With r²SCAN, we obtain for rhombohedral Sn7S2Se2Te3 [#166] (+1.2% isotropic strain within the (0001) plane) a volume per atom of 28.8 Å3/atom.
Calculations on CsFeI2Br [C2/m] (spins parallel) with GGA-PBEsol yield a volume per atom of 39.7 Å3/atom.
Calculations on tetragonal Ti4CrTc5 [#123] with r²SCAN yield a volume per atom of 14.4 Å3/atom.
With MS-PBEl, we obtain for hexagonal YAgGe [#186] a volume per atom of 21.0 Å3/atom.
Calculations on monoclinic CsRbCoCl4 [#11] with r2SCAN+U+rVV10 yield a volume per atom of 30.6 Å3/atom.
With r2SCAN+D4, we obtain for orthorhombic Li2Ge2S5 [#25] a volume per atom of 20.3 Å3/atom.
Calculations on Th2GeO6 [Ccce] with HSE yield a volume per atom of 13.2 Å3/atom.
Calculations on Ta3NbMo2 [P4/mmm] with SevenNet-0 (machine-learned potential) yield a volume per atom of 17.4 Å3/atom.